{"compound": "tetragonal NiRu₄Al₅", "space_group": "P4/mmm", "method": "r2SCAN", "calculated band gap [eV]": 0.0}
{"compound": "trigonal Mg₄GeSiO₈", "space_group": "P3m1", "method": "rigid-ion Morse (force field)", "lowest optical phonon frequency at Γ (imaginary shown as negative) [cm⁻¹]": 86.53}
{"compound": "tetragonal YCuIn₅", "space_group": "P4/mmm", "method": "r2SCAN", "NN Cu–In separation [Å]": 2.76, "shortest In–In distance [Å]": 2.97, "NN Y–In separation [Å]": 3.24}
{"compound": "Rb2Be2Si2O7", "space_group": "Pnn2", "system": "holes", "method": "HSE06 + SOC", "maximum power factor per unit relaxation time (PF/τ) at 300 K [×10¹⁰ W/(m K² s)]": 7.4, "maximum power factor per unit relaxation time (PF/τ) at 600 K [×10¹⁰ W/(m K² s)]": 13, "maximum power factor per unit relaxation time (PF/τ) at 900 K [×10¹⁰ W/(m K² s)]": 15}
{"compound": "triclinic CoVO₃", "space_group": "P1̄", "system": "temperature: 600 K", "method": "r2SCAN+U", "a-axis κph within one 100 nm crystallite [W/(m·K)]": 4.1, "intragrain lattice thermal conductivity along b for a grain size of 100 nm [W/(m·K)]": 4.0, "c-axis lattice thermal conductivity of a single 100 nm grain [W/(m·K)]": 3.6}
{"compound": "Ag3NbS4", "space_group": "P-43m", "method": "HSE06", "calculated band gap [eV]": 2.6}
{"compound": "non-crystalline Mo–Cu–Al (61 at.% Mo, 23 at.% Cu and 16 at.% Al)", "method": "r2SCAN", "remark": "a learned potential made the glass; some cells are partly ordered; this method failed its lab check", "total thermal conductivity κ_tot at 100 K [W/(m·K)]": 2.22, "total thermal conductivity κ_tot at 150 K [W/(m·K)]": 3.14, "total thermal conductivity κ_tot at 200 K [W/(m·K)]": 4.02, "total thermal conductivity κ_tot at 250 K [W/(m·K)]": 4.88, "total thermal conductivity κ_tot at 400 K [W/(m·K)]": 7.48, "total thermal conductivity κ_tot at 500 K [W/(m·K)]": 9.25}
{"compound": "monoclinic Rb₂NiAuO₄", "space_group": "Cm", "method": "r2SCAN+U", "m* of holes at 2° from the normal to (001) [mₑ]": 1.3, "hole effective mass at 2° from the a axis [mₑ]": 8.8, "effective mass of holes in the b direction [mₑ]": 44}
{"compound": "orthorhombic In₂HfO₅", "space_group": "Pnma", "method": "r2SCAN", "volume per atom [Å³ per atom]": 13}
{"compound": "tetragonal Ba₃GeO₅", "space_group": "P4/ncc", "method": "r2SCAN", "vibrational free energy at 50 K [meV/atom]": 48, "vibrational free energy at 100 K [meV/atom]": 44, "vibrational free energy at 200 K [meV/atom]": 28, "vibrational free energy at 298 K [meV/atom]": 2, "vibrational free energy at 600 K [meV/atom]": -117, "vibrational free energy at 1000 K [meV/atom]": -332}
{"compound": "9R-ZnS", "space_group": "R3m", "lab value": "ZnS (sphalerite, F-43m): Poisson's ratio = 0.29 (CVD material), longitudinal speed of sound = 5.38 km/s (isotropic polycrystal average), transverse speed of sound = 2.56 km/s (mean value for mineral)", "method": "HSE06", "elastic constant C13 [GPa]": 43.08, "elastic constant C33 [GPa]": 141.7, "elastic constant C44 [GPa]": 29.36, "Poisson's ratio (Hill)": 0.301, "longitudinal sound velocity vl (polycrystalline) [km/s]": 5.455, "transverse sound velocity vt of the polycrystalline aggregate [km/s]": 2.909}
{"compound": "monoclinic RbSbO₂", "space_group": "C2/c", "system": "mobile electrons", "method": "r2SCAN + SOC", "300 K Seebeck coefficient when doped to 1e+18 carriers per cubic centimeter [μV K⁻¹]": -499, "300 K Seebeck coefficient when doped to 1e+19 carriers per cubic centimeter [μV K⁻¹]": -302, "300 K Seebeck coefficient when doped to 1e+20 carriers per cubic centimeter [μV K⁻¹]": -124, "300 K Seebeck coefficient when doped to 1e+21 carriers per cubic centimeter [μV K⁻¹]": -30}
{"compound": "trigonal RbCr(SO₄)₂", "space_group": "P3̄", "system": "temperature: 300 K", "method": "r2SCAN+U", "lattice thermal conductivity [W/(m·K)]": 2.3, "κ_lat without phonon-isotope scattering [W/(m·K)]": 2.3, "lattice thermal conductivity including grain-boundary scattering (100 nm grains) [W/(m·K)]": 1.9, "phonon thermal diffusivity Dph [mm²/s]": 1.2, "ρc_v [MJ/(m³ K)]": 1.94}
{"compound": "orthorhombic ZnBeTe₂", "space_group": "Pmn2₁", "system": "mobile holes (h⁺)", "method": "r2SCAN + SOC", "maximum power factor per unit relaxation time (PF/τ) at 300 K [×10¹⁰ W/(m K² s)]": 5.5, "maximum power factor per unit relaxation time (PF/τ) at 600 K [×10¹⁰ W/(m K² s)]": 17, "maximum power factor per unit relaxation time (PF/τ) at 900 K [×10¹⁰ W/(m K² s)]": 30}
{"compound": "monoclinic Sr₂CaTaO₆", "space_group": "P2₁/c", "method": "r2SCAN", "net magnetic moment μ [Bohr magnetons per atom]": 0.1}
{"compound": "orthorhombic Cs₂Au₃", "space_group": "Immm", "method": "r2SCAN+rVV10", "net magnetic moment μ [Bohr magnetons per atom]": 0.0}